Simulation summary

With DFT (r2SCAN), we obtain for orthorhombic CdTeO4 (cadmium tellurate) [Pbcn, No. 60] a volume of the conventional unit cell of 316.6 Å³ and a number of formula units Z of 4.

With DFT (r2SCAN), we obtain for tetragonal AlP (aluminum phosphide) [P4_2/mnm, No. 136] a unit cell volume of 172.1 Å³ and a number of atoms in the cell of 8.

Calculations on L12 Ir3Hf with TM yield a unit-cell volume of 60.43 Å³, a number of atoms in the cell of 4 and a volume per atom of 15.11 Å³.

Calculations on Mg3Zr4 [I4/mmm] with DFT (r2SCAN) yield a unit-cell volume (Z = 2) of 323.7 Å³ and a volume per atom of 23.12 Å³.

Calculations on KMnTeO6 [P312] with DFT (r2SCAN) yield a unit cell volume (9 atoms) of 132.9 Å³ and a volume per atom of 14.77 Å³.

With MS0, we obtain for tetragonal Hg2La3 [I4/mmm, No. 139] a unit-cell volume (10 atoms) of 298.6 Å³ and a volume per atom of 29.86 Å³.

Calculations on tetragonal CoHfGe2 [P4/nmm, No. 129] with DFT (r2SCAN) yield a volume of the unit cell (Z = 2) of 124.9 Å³ and a volume per atom of 15.61 Å³.

With DFT (r2SCAN), we obtain for Li2Ba4Cd3P6 [Cmcm] a volume of the unit cell (Z = 4) of 1512 Å³ and a volume per atom of 25.20 Å³.

With rev-vdW-DF2, we obtain for γ-stannous fluoride [P4_12_12, No. 92] a unit cell volume of 217.1 Å³ and a number of atoms in the cell of 12.

With PET-OMat-S (machine-learned potential), we obtain for Hf2Mn3Fe [R-3m] a volume of the conventional unit cell (hexagonal axes) of 252.9 Å³, a number of formula units Z of 3 and a volume per atom of 14.05 Å³.

Calculations on monoclinic HfSe3 (hafnium triselenide) [P2_1/m, No. 11] with r²SCAN+rVV10 yield a cell volume (8 atoms) of 188.9 Å³.

Calculations on wurtzite silicon carbide with GFN1-xTB (tight binding) yield a conventional cell volume of 45.27 Å³ and a number of atoms in the cell of 4.

Calculations on trigonal GeSi4C [P3m1, No. 156] with GFN1-xTB (tight binding) yield a conventional cell volume of 111.7 Å³ and a number of formula units Z of 1.

With hybrid DFT (HSE06), we obtain for tetragonal ordered Sr0.5Ca0.5IrSi [P4mm, No. 99] a volume of the unit cell (6 atoms) of 132.4 Å³.

Calculations on tetragonal NiTa [P4/nmm, No. 129] with PET-OMat-S (machine-learned potential) yield a unit cell volume of 58.14 Å³ and a number of atoms in the cell of 4.

Calculations on monoclinic cobalt monogermanide [C2/m, No. 12] with PET-MAD-S 1.6 (machine-learned potential) yield a unit cell volume (Z = 8) of 207.0 Å³.

Calculations on rhombohedral Sb2Te3 [R-3m] with optB86b-vdW yield a unit cell volume (hexagonal axes, 15 atoms) of 489.1 Å³.

Calculations on monoclinic Ba2SiTe4 [P2_1/m, No. 11] with DFT (r2SCAN) yield a volume of the conventional unit cell (14 atoms) of 535.6 Å³.

Calculations on monoclinic FeFrSe2 [C2/c, No. 15] with r²SCAN+rVV10 yield a cell volume of 529.8 Å³ and a number of atoms in the cell of 16.

Calculations on monoclinic CuNi7Ge2Si2 [Pm, No. 6] with DFT (r2SCAN) yield a unit cell volume of 134.9 Å³ and a number of atoms in the cell of 12.

With DFT (PBE), we obtain for MgZnF4 [I41/amd] a unit-cell volume (24 atoms) of 255.4 Å³.

Calculations on orthorhombic Zr2InScN4 [Cmmm, No. 65] with DFT (PBEsol) yield a unit-cell volume of 189.5 Å³, a number of formula units Z of 2 and a volume per atom of 11.84 Å³.

With r²SCAN+D3(BJ), we obtain for rhombohedral Sc2MgSiO6 [R-3, No. 148] a unit cell volume (hexagonal axes, 30 atoms) of 291.2 Å³ and a volume per atom of 9.706 Å³.

With PW91, we obtain for monoclinic Nb5ZrC6 [C2/m, No. 12] a volume of the unit cell of 278.1 Å³, a number of formula units Z of 2 and a volume per atom of 11.59 Å³.

With MACE-MPA-0 (machine-learned potential), we obtain for hexagonal PdNi3Co4 [P-6m2, No. 187] a conventional cell volume of 92.92 Å³ and a number of formula units Z of 1.

With DFT (PBEsol), we obtain for cubic Li (lithium) [Im-3m, No. 229] a unit cell volume (2 atoms) of 40.54 Å³.

Calculations on cubic Cu (copper) [Fm-3m, No. 225] with DFT (PBEsol) yield a cell volume of 45.12 Å³ and a number of atoms in the cell of 4.

With PET-MAD-S 1.6 (machine-learned potential), we obtain for monoclinic PtPd3Ge4 [Pm, No. 6] a cell volume V of 130.1 Å³ and a number of formula units Z of 1.

With DFT (PBEsol), we obtain for hexagonal Zr5Ge3 [P6_3/mcm, No. 193] a cell volume (16 atoms) of 308.8 Å³.

With SevenNet-l3i5 (machine-learned potential), we obtain for trigonal ScCuCs2Cl6 [P-3m1, No. 164] a unit cell volume of 296.4 Å³, a number of atoms in the cell of 10 and a volume per atom of 29.64 Å³.

With PET-MAD-S 1.6 (machine-learned potential), we obtain for cubic Li3SbS4 (lithium thioantimonate) [I-43m, No. 217] a unit cell volume of 317.1 Å³ and a number of atoms in the cell of 16.

Calculations on rhombohedral HgBeS2 [R3m, No. 160] with DFT (PBEsol) yield a unit cell volume (hexagonal axes, 12 atoms) of 230.5 Å³.